Calculated properties

CaMgP₂Se₆ (R3) was studied in r2SCAN+rVV10, where its effective mass of conduction electrons within the a–b plane equals 0.48 m₀.

Ag2NiPdF6 (P-1) was studied in r2SCAN+U, where its me* (11° from [11̄0]) equals 5.4 m₀, its me* (8° from [111]) equals 15 m₀ and its me* (11° from [101̄]) equals 26 m₀.

Within r2SCAN+rVV10, BaCdOSe (P6₃mc) is found to have an effective mass of conduction electrons within the a–b plane of 0.19 m₀ and an electron mass parallel to the c-axis of 0.40 m₀.

Within r2SCAN+rVV10, Rb₂SrBe₂H₈ (R3̄m) is found to have an effective mass of conduction electrons within the a–b plane of 0.82 m₀ and an electron mass parallel to the c-axis of 0.62 m₀.

Within DFT (r2SCAN), CsNi₂S₃ (P3̄m1) is found to have an effective mass of conduction electrons within the a–b plane of 0.53 m₀.

InCrSnCl6 (P312) was studied in r2SCAN+U+rVV10, where its effective mass of conduction electrons within the a–b plane equals 3.7 m₀ and its electron mass parallel to the c-axis equals 3.4 m₀.

C7H12O2 (P21) was studied in r2SCAN+rVV10, where its electron effective mass along [010] equals 3.9 m₀ and its me*[100] equals 14 m₀.

Within DFT (r2SCAN), LiNbWO6 (P-421m) is found to have an effective mass of conduction electrons within the a–b plane of 1.5 m₀ and an electron mass parallel to the c-axis of 5.1 m₀.

Within r2SCAN+rVV10, C₁₈H₃₂CuN₂O₈P₂ (P1̄) is found to have a mn* at 31° to the bc-plane normal of 17 m₀ and a me* (14° from [11̄1]) of 33 m₀.

C5H3AgBrNO3S (C2/c) was studied in r2SCAN+rVV10, where its electron effective mass along [010] equals 2.5 m₀, its mn* at 5° to the bc-plane normal equals 2.6 m₀ and its effective electron mass at 5° to the c direction equals 3.1 m₀.

Na3CoCr3O8 (R-3m) was studied in r2SCAN+U, where its effective mass of conduction electrons within the a–b plane equals 1.7 m₀ and its electron mass parallel to the c-axis equals 3.5 m₀.

Tl2Ta2(HP5O16)(PO4)2 (P21/m) was studied in DFT (r2SCAN), where its me*[100] equals 0.80 m₀ and its electron effective mass along [010] equals 49 m₀.

K₂ThF₆ (P6̄2m) was studied in DFT (r2SCAN), where its effective mass of conduction electrons within the a–b plane equals 13 m₀ and its electron mass parallel to the c-axis equals 3.4 m₀.

Within DFT (r2SCAN), Tb₂O(SeO₃)₂ (P4₂/ncm) is found to have an effective mass of conduction electrons within the a–b plane of 2.5 m₀ and an electron mass parallel to the c-axis of 0.78 m₀.

RaTa₂O₆ (Pbam) was studied in DFT (r2SCAN), where its electron mass parallel to the c-axis equals 0.73 m₀, its electron effective mass along [010] equals 1.9 m₀ and its me*[100] equals 2.5 m₀.

CaB₁₂C₂ (Imma) was studied in DFT (r2SCAN), where its electron mass parallel to the c-axis equals 0.30 m₀, its electron effective mass along [010] equals 0.31 m₀ and its me*[100] equals 0.40 m₀.

Na₂HgGaF₈ (Cmmm) was studied in DFT (r2SCAN), where its me*[100] equals 17 m₀ and its electron mass parallel to the c-axis equals 22 m₀.

KNa₂AsS₄ (I4̄2m) was studied in r2SCAN+rVV10, where its effective mass of conduction electrons within the a–b plane equals 0.82 m₀ and its electron mass parallel to the c-axis equals 0.65 m₀.

NiPtCl6 (P-31c) was studied in r2SCAN+U+rVV10, where its effective mass of conduction electrons within the a–b plane equals 6.2 m₀ and its electron mass parallel to the c-axis equals 3.0 m₀.

Within r2SCAN+rVV10, C₁₃H₈Br₂INO (P1̄) is found to have an effective mass of electrons at an angle of 6° to the crystallographic a axis of 3.3 m₀ and a me* at 11° from the (010) plane normal of 13 m₀.

KYBeF₆ (P2₁/m) was studied in DFT (r2SCAN), where its electron effective mass along [010] equals 0.77 m₀, its me* (2° from [101]) equals 0.79 m₀ and its me* (4° from [101̄]) equals 1.0 m₀.

NpTe₂Br₂ (C2/m) was studied in r2SCAN+rVV10, where its me* (5° from [101]) equals 0.39 m₀, its electron effective mass along [010] equals 2.6 m₀ and its me* (6° from [101̄]) equals 10 m₀.

Li₇Ca₂CuN₄ (Imm2) was studied in DFT (r2SCAN), where its me*[100] equals 0.19 m₀ and its electron effective mass along [010] equals 0.30 m₀.

Within r2SCAN+rVV10, C₁₀H₁₅N₃O₅ (P2₁) is found to have a conduction-band effective mass along the bc-plane normal of 4.8 m₀.

Mg₂Mn₃O₈ (R3m) was studied in r2SCAN+U, where its effective mass of conduction electrons within the a–b plane equals 1.5 m₀ and its electron mass parallel to the c-axis equals 1.7 m₀.

Within r2SCAN+rVV10, CdIn₂SnBr₆ (P4mm) is found to have an effective mass of conduction electrons within the a–b plane of 0.23 m₀ and an electron mass parallel to the c-axis of 1.5 m₀.

Within DFT (r2SCAN), PbCu₂(TeO₃)₂Cl₂ (P2₁) is found to have an electron mass parallel to the c-axis of 5.7 m₀, a conduction-band effective mass along the bc-plane normal of 10 m₀ and an electron effective mass along [010] of 10 m₀.

Rb3InH6 (Cmc21) was studied in DFT (r2SCAN), where its me*[100] equals 0.59 m₀, its electron effective mass along [010] equals 0.68 m₀ and its electron mass parallel to the c-axis equals 1.1 m₀.

C₁₀H₇N₃O₅Zn (Cc) was studied in r2SCAN+rVV10, where its electron mass parallel to the c-axis equals 1.7 m₀ and its conduction-band effective mass along the bc-plane normal equals 21 m₀.

CsHg₂Br₅ (P2₁/m) was studied in r2SCAN+rVV10, where its effective mass of electrons at an angle of 3° to the crystallographic a axis equals 0.20 m₀, its electron effective mass me* at 3° from the (001) normal equals 0.70 m₀ and its electron effective mass along [010] equals 0.71 m₀.

W₂MoTe₄Se₂ (P3m1) was studied in r2SCAN+rVV10, where its effective mass of conduction electrons within the a–b plane equals 0.45 m₀.

C₆H₆CuN₂O₄ (C2/c) was studied in r2SCAN+rVV10, where its electron effective mass along [010] equals 46 m₀.